Task: estimate the r2SCAN+U result for monoclinic SrNi$_2$(PO$_4$)$_2$·2H$_2$O (space group C2/m).
Answer: energy above hull 0.0 meV/atom and density 3.95 g/cm³

Q: What does r2SCAN meta-GGA give for Li2NpF8 (space group I4/mmm)?
A: The energy above hull is 144 meV/atom, the cohesive energy is 4.43 eV/atom, the density is 5.00 g/cm³ and the formation energy with spin-orbit coupling is -3.123 eV/atom.